Calculations on Sr3CaSe8 [P2] with AM05 yield a formation enthalpy of -1.39 eV atom⁻¹. With DFT (r2SCAN), we obtain for B2 IrLu [Pm-3m, No. 221] an average net Bader charge per Lu atom of 1.63 e and an average net Bader charge per Ir atom of -1.63 e. With r²SCAN+rVV10, we obtain for F2Rb5S4Ta [Amm2, No. 38] an EFG V_zz (Ta) of 4.86 ×10²¹ V/m², an EFG asymmetry parameter η at the Ta site of 0.84, a Ta quadrupolar coupling constant C_Q (absolute value) of 373 MHz, a highest nuclear quadrupole resonance frequency of tantalum of 73.7 MHz, an EFG V_zz (F) of -0.38 ×10²¹ V/m² and an EFG asymmetry parameter η at the F site of 0.83. With DFT (r2SCAN), we obtain for RhIrZnSn [F-43m] (remark: elastically unstable) a C11 of 184 GPa, a C12 of 219 GPa and a C44 of 88.8 GPa. With DD-PBE0, we obtain for RbMgSb [P4/nmm] (at 1.5 GPa) a calculated minimum vertical band gap of 1.933 eV. Calculations on the CdO3Sr2(001) surface [Immm, No. 71] (t_film = 10.4 Å) with MACE-MPA-0 (machine-learned potential) yield a surface formation energy of 1.10 J m-2. With DFT (r2SCAN), we obtain for Co2Pt9Rh [P4/mmm, No. 123] a density of states at the Fermi level of 0.91 per eV per atom. Calculations on Bi3NiPd12 [P4/mmm, No. 123] with DFT (r2SCAN) yield a calculated E_gap with SO coupling of 0.00 eV. Calculations on AuCa2Sn3 [Fmmm, No. 69] with DFT (r2SCAN) yield a density of states at the Fermi level of 0.31 per eV per atom. Calculations on Ba2CdO6W [I4/m, No. 87] (at a pressure of 6 GPa) with WC yield a calculated bandgap energy of 3.12 eV. With hybrid DFT (HSE06), we obtain for the Sc–Sr complex (Sc_{Hf}–Sr_{Hf}) in ferroelectric orthorhombic HfO2 (remark: the host may rearrange around Sc_Hf–Sr_Hf(+1); the host may rearrange around Sr_Hf(+1)) a binding energy E_b ((Sc_{Hf}–Sr_{Hf})^• from Sc_{Hf}^× + Sr_{Hf}^•, energy cost of separating the pair) of 0.71 eV. Calculations on BaO8TiV2 [P-3m1, No. 164] with PET-OMAD-S (machine-learned potential) yield a polycrystalline shear modulus in the Voigt-Reuss-Hill approximation of 31.65 GPa, a VRH Young's modulus of 82.97 GPa, a stiffness matrix element C11 of 143.0 GPa, a stiffness matrix element C12 of 73.03 GPa, a stiffness matrix element C13 of 38.74 GPa and a stiffness matrix element C33 of 96.31 GPa.